DFT results

| formula | space group | functional | volume of the conventional unit cell [Å³] | number of atoms in the cell |
|---|---|---|---|---|
| cubic KSbP2 | Fd-3m, no. 227 | DFT-PBE | 1510 | 32 |